1. elpasolite cesium sodium scandium chloride, -2% (001) biaxial strain: HSE06 (remark: doubtful) mean electron effective mass 2.41 m_e
2. W3MoS8 [P-6m2], holes: r2SCAN + SOC (remark: The undoped crystal's own electrons and holes change the coefficient by 10 μV/K or more up to 10¹⁸ per cm³ at 900 K, and the second set's often at heavier doping and lower temperature too. Those values hang on the gap, and on giving electrons and holes the same relaxation time. r2SCAN usually makes a gap too narrow) Seebeck coefficient at 600 K (doping 1e+18 per cm³) 532 μV/K, Seebeck coefficient at 600 K (doping 1e+19 per cm³) 336 μV/K, Seebeck coefficient at 600 K (doping 1e+20 per cm³) 156 μV/K, Seebeck coefficient at 600 K (doping 1e+21 per cm³) 67 μV/K